Within HSE06 hybrid DFT, Ca3N2 [R-3c] is found to have a cell volume (hexagonal axes, 30 atoms) of 542.6 Å³.
WO2 [Fm-3m] was studied in DFT-LDA, where its cell volume equals 114.7 Å³ and its number of atoms in the cell equals 12.
AcNiSi₃ [I4̄m2] was studied in DFT (PBEsol), where its cell volume equals 176.2 Å³, its number of atoms in the cell equals 10 and its volume per atom equals 17.62 Å³.
Within r²SCAN+rVV10, BeK₂Se₄V [Fddd] is found to have a cell volume of 1717 Å³ and a number of atoms in the cell of 64.
Within mBEEF, Pt₅SbZr [P4/mmm] is found to have a cell volume (7 atoms) of 119.8 Å³.
CaHHgP [R3̄m] was studied in r2SCAN meta-GGA, where its cell volume (hexagonal axes) equals 452.3 Å³ and its number of formula units Z equals 6.
Ga₂STi₆ [Fm3̄m] was studied in MACE-MPA-0 (machine-learned potential), where its cell volume (Z = 4) equals 611.9 Å³ and its volume per atom equals 17.00 Å³.
Within PET-MAD-S 1.6 (machine-learned potential), H₆NaOsSc [F4̄3m] is found to have a cell volume of 312.4 Å³ and a number of atoms in the cell of 36.
Within DFT-LDA, Pb₂S₃ [R3̄m] is found to have a cell volume (hexagonal axes, 15 atoms) of 345.0 Å³ and a volume per atom of 23.00 Å³.
Within HSE06 hybrid DFT, ZnPd3 [I4/mmm] is found to have a cell volume of 117.6 Å³, a number of formula units Z of 2 and a volume per atom of 14.70 Å³.
Hf3S2Se2Te2 [P3m1] was studied in rev-vdW-DF2, where its cell volume equals 229.6 Å³, its number of atoms in the cell equals 9 and its volume per atom equals 25.51 Å³.
CsO₃RbSn₂ [R3̄m] was studied in DFT-LDA, where its cell volume (hexagonal axes) equals 492.2 Å³ and its number of atoms in the cell equals 21.